MoP4 (space group C2/c), electrons by r2SCAN + spin-orbit coupling (remark: The undoped crystal's own electrons and holes change the coefficient by 10 μV/K or more up to 10²⁰ per cm³ at 300 K, up to 10²⁰ at 600 K and up to 10²¹ at 900 K, and the second set's often at heavier doping and lower temperature too. Those values hang on the overlap, and on giving electrons and holes the same relaxation time. r2SCAN can close a real gap. HSE06 gives these bands a gap of 0.03 eV) => peak τ-scaled power factor σS²/τ at 300 K 5.4 ×10¹⁰ W/(m K² s), peak τ-scaled power factor σS²/τ at 600 K 16 ×10¹⁰ W/(m K² s), peak τ-scaled power factor σS²/τ at 900 K 25 ×10¹⁰ W/(m K² s)